When O$_{2}$SrY (No. 166) is calculated with r2SCAN, the average volume per atom is 15.2 Å³/atom.
When C$_{3}$VZr$_{2}$ (No. 164) (in the Ta$_{2}$VC$_{3}$ lattice) is calculated with mBEEF, the calculated band gap E$_{g}$ is 0.00 eV.
When KGdZn6V16O48 (P1) is calculated with r2SCAN, the ρ$_{calc}$ is 3.99 g cm⁻³ and the cohesive energy is 5.54 eV atom⁻¹.
We ran r2SCAN on CInMoSc$_{2}$ (No. 123) and found that its unscreened intraband plasma energy is 2.97 eV, its lowest of the three principal unscreened plasma energies is 2.36 eV, its energy of the lowest plasmon mode is 9.01 eV, its −Re(ε)/Im(ε) at a wavelength of 633 nm is 0.09, its solar absorptance at zero transmittance is 48 % and its daylight transmittance of a 10 nm film is 28 %.
When free holes in ordered BeSn$_{0.5}$Ge$_{0.5}$P$_{2}$ (No. 82) is calculated with HSE06 + spin-orbit coupling, the thermopower at 600 K for a doping level of 1e+18 cm⁻³ is 574 uV/K, the thermopower at 600 K for a doping level of 1e+19 cm⁻³ is 379 uV/K, the thermopower at 600 K for a doping level of 1e+20 cm⁻³ is 202 uV/K and the thermopower at 600 K for a doping level of 1e+21 cm⁻³ is 77 uV/K.
We ran r2SCAN on Hf$_{3}$MgN$_{6}$Zr$_{2}$ (No. 12) and found that its Hf 5d PDOS per atom integrated over occupied states is 2.2, its occupied Hf 5d band center relative to the Fermi level is -5.04 eV, its Zr 4d PDOS per atom integrated over occupied states is 2.5, its occupied Zr 4d band center relative to the Fermi level is -4.08 eV, its N 2p PDOS per atom integrated over occupied states is 4.2 and its occupied N 2p band center relative to the Fermi level is -5.24 eV.
We ran r2SCAN+U shifted to the HSE06 gap on NiAlF5 (Immm) and found that its static refractive index n(0) is 1.44, its high-frequency dielectric constant ε$_{∞}$ is 2.07, its real part of the complex refractive index at 589 nm is 1.44, its zero-frequency electronic birefringence Δn(0) is 0.026, its birefringence Δn at 589 nm is 0.028 and its Abbe number is 92.
We ran r2SCAN+rVV10 on Cl$_{6}$CsNaRu (No. 5) and found that its calculated band gap E$_{g}$ is 0.51 eV.
When ordered MoTe$_{0.5}$SeS$_{0.5}$ (No. 156) is calculated with r2SCAN + spin-orbit coupling (remark: The undoped crystal's own electrons and holes change the coefficient by 10 μV/K or more up to 10²⁰ per cm³ at 300 K, up to 10²⁰ at 600 K and up to 10²¹ at 900 K, and the second set's often at heavier doping and lower temperature too. Those values hang on the overlap, and on giving electrons and holes the same relaxation time. r2SCAN can close a real gap. HSE06 gives these bands no gap), the intrinsic conductivity per unit relaxation time (σ/τ) at T = 300 K is 5.3 ×10¹⁸ per Ω m s, the intrinsic conductivity per unit relaxation time (σ/τ) at T = 600 K is 7.4 ×10¹⁸ per Ω m s and the intrinsic conductivity per unit relaxation time (σ/τ) at T = 900 K is 9.4 ×10¹⁸ per Ω m s.
When C$_{2}$Ge$_{2}$Si$_{3}$ (No. 160) (at 4 GPa) is calculated with r2SCAN+SOC, the average volume per atom is 14.5 Å³/atom.
We ran r2SCAN on BiLaO$_{6}$Sn$_{2}$ (No. 148) (+0.5% uniaxial strain parallel to [11-20]) and found that its mean transverse strain ε$_{trans}$ is -0.176 %.
When RhSbSr$_{4}$ (No. 15) is calculated with r2SCAN, the magnetisation μ$_{0M}$ is 0.010 T and the P(E$_{F}$) is -8 %.
We ran r2SCAN on Mg4Ag15In (P4/mmm) and found that its shortest Ag–Ag distance is 2.91 angstrom, its minimum Mg–Ag interatomic distance is 2.91 angstrom and its minimum Ag–In interatomic distance is 2.92 angstrom.
When CdF$_{5}$Lu (No. 15) is calculated with PBE0, the E$_{f}$ is -3.38 eV atom⁻¹.
We ran r2SCAN+U on CoGe$_{2}$MgO$_{6}$ (No. 2) and found that its magnetic moment per atom is 0.00 Bohr magnetons per atom.
When monoclinic C₁₀H₈AgN₃O₂ (P2/c) is calculated with r2SCAN+rVV10, the minimum C–H interatomic distance is 1.08 angstrom, the minimum O–N interatomic distance is 1.25 angstrom, the minimum C–N interatomic distance is 1.34 angstrom, the shortest C–C distance is 1.38 angstrom and the minimum Ag–N interatomic distance is 2.22 angstrom.
We ran r2SCAN+U+rVV10 on F$_{8}$Ge$_{2}$Mo (No. 2) and found that its average spin moment per Mo atom including induced moments is 2 μB.
We ran r2SCAN on lutetium monosilicate (Lu$_{2}$SiO$_{5}$) (No. 14) and found that its electron density-of-states effective mass is 0.48 m_0, its N$_{C}$ (300 K) is 8.4e+18 per cm³, its E$_{CB2}$ − E$_{CB1}$ is 0.76 eV, its m$_{h}$* is 3.4 m_0, its valence band DOS mass is 7.9 m_0 and its effective DOS N$_{v}$ (T = 300 K) is 5.6e+20 per cm³.
When Fe$_{9}$Si (No. 88) (double counting: fixed, bands: pbesol, kelvin: 600) is calculated with PBEsol+DMFT at 600 K with a fixed double counting, the spectral weight on magnetic ions normalised to the total at the poorer edge of the DMFT energy gap, assigned 0 if there is no gap or a broad band sets it is 0.00 % and the mean persistent Fe moment (DMFT) is 1.74 μB.
When Zr3Co3Ga (Cmcm) is calculated with r2SCAN (remark: metallic, and in good metals electrons carry most of the heat), the B/G ratio is 3.61, the compressional wave velocity is 5.27 km/s, the shear-wave speed c$_{s}$ is 2.37 km/s, the v$_{m}$ is 2.67 km/s, the Debye temperature θ$_{D}$ is 317 K and the minimum lattice contribution to the thermal conductivity is 0.88 W/(m K).
We ran r2SCAN on Al$_{3}$C$_{3}$Hf$_{2}$Ti$_{4}$ (No. 15) and found that its E$_{f}$ is -0.80 eV atom⁻¹.
We ran r2SCAN with HSE06 band edges on Mg$_{\mathrm{Cu}}$ in As$_{2}$CuGa$_{3}$Se$_{2}$ (No. 115) (growth conditions most conducive to defect formation) and found that its defect formation energy with E$_{F}$ halfway between the VBM and CBM is 0.28 eV.
When a (100)-oriented surface of Ca$_{2}$Hf$_{3}$O$_{8}$ (No. 12) (film thickness 10.5 Å) is calculated with HSEsol, the calculated smallest direct gap is 4.770 eV.
We ran PET-OMat-S (machine-learned potential) on MnO$_{3}$Zr (No. 161) ((0001) plane strained biaxially by -0.75%) and found that its average volume per atom is 12.5 Å³/atom.
We ran r2SCAN on the Ge (001)/Pt interface and found that its interface energy is -2.16 J m-2.
When CuTi$_{3}$Zn$_{2}$ (No. 123) is calculated with r2SCAN, the average volume per atom is 14.8 Å³/atom.
When AgHf$_{4}$Pd (No. 123) is calculated with PBEsol, the rigidity modulus is 54 GPa and the tensile modulus is 143 GPa.
We ran GAM on Nb substituting for Ti (next to 2 As and 10 Ti) in Ti3As (I-4) (1 in 24) (remark: doubtful: it includes the strain energy of another functional's geometry) and found that its substitution energy is 0.02 eV.
We ran r2SCAN with HSE06 band edges on the point defect Si_Ga in CuGa₂AsS₂ (I-4m2, No. 119) (in the growth that favours it most) and found that its defect formation energy with E$_{F}$ halfway between the VBM and CBM is 0.47 eV.
When InRbS$_{2}$ (No. 15) is calculated with optB86b-vdW, the E$_{f}$ is -1.02 eV atom⁻¹.
When diantimony trisulfide (Sb$_{2}$S$_{3}$) (No. 12) (300 K) is calculated with r2SCAN+rVV10, the ω at 50% κ$_{ph}$ accumulation (100 nm grains) is 45 1/cm and the ω at 90% κ$_{ph}$ accumulation (100 nm grains) is 114 1/cm.
We ran r2SCAN+U on trigonal LaCrSnO₆ (P3̄1c) and found that its Curie temperature (Tc) is 33 K, its magnetic ordering temperature in the mean-field approximation is 41 K, its Curie–Weiss θ is 41 K, its spin-wave bandwidth is 28 meV, its D$_{sw}$ is 111 meV Å² and its exchange stiffness constant A$_{ex}$ is 0.37 pJ/m.